DFT results

crystal & space group & case & functional & remark & result \\
\hline
NaCaSiO3(OH) & P21 & Na vacancy & HSE06 hybrid DFT & further charges may be stable & transition level above valence band (0/-1) 0.94 eV; transition level below conduction band (0/-1) 5.36 eV \\
monoclinic hafnia & P2₁/c & Lu_Hf defect & PBE0 & - & transition level above valence band (+1/0) 0.62 eV; transition level above valence band (0/-1) 0.87 eV \\
Y₄Ga₂O₉ & P2₁/c & N_O defect, Wyckoff position 4e at (0.32, 0.73, 0.39) & r²SCAN with HSE06 band edges & - & transition level above valence band (+3/+2) 1.09 eV; transition level below conduction band (+3/+2) 4.24 eV; transition level above valence band (0/-1) 2.25 eV; transition level below conduction band (0/-1) 3.08 eV \\
LiSr₂(CN₂)Br₃ & Fd-3m & Na_Sr defect & DD-RSH-CAM & further charges may be stable & transition level above valence band (0/-1) 1.69 eV; transition level below conduction band (0/-1) 5.02 eV \\